First-principles data

AlB2-type YB2 in P6/mmm, No. 191 by DFT-r2SCAN -> r²SCAN fraction of the positive part of CTE(300 K) compensated by modes with γi < 0 0.00 %, orientationally averaged coefficient of linear thermal expansion αL at 300 K from fully quasiharmonic r²SCAN calculations 6.8 ppm/°C, r2SCAN thermal pressure coefficient between 300 and 1000 K 4.11 MPa/K [expt.: linear thermal expansion coefficient 9.4 10⁻⁶/K (AlB2 type, along a, 293 to 873 K)]
Ti3La4O12 in R-3, No. 148 by DFT-r2SCAN -> r²SCAN fraction of the positive part of CTE(300 K) compensated by modes with γi < 0 0.00 %, orientationally averaged coefficient of linear thermal expansion αL at 300 K from fully quasiharmonic r²SCAN calculations 11.2 ppm/°C
La2Ni4GeP3 in P4mm by DFT-r2SCAN -> r²SCAN fraction of the positive part of CTE(300 K) compensated by modes with γi < 0 0.00 %, orientationally averaged coefficient of linear thermal expansion αL at 300 K from fully quasiharmonic r²SCAN calculations 33.6 ppm/°C